Simulation summary

Within strained cells' levels (r²SCAN, without spin-orbit coupling), CsKCl2O8 (R-3m, no. 166) is found to have a conduction-band deformation potential of 2.3 eV. Ga4CdSb4Se (R3m, no. 160) was studied in strained cells' levels (r²SCAN, without spin-orbit coupling), where its conduction-band deformation potential equals 6.5 eV.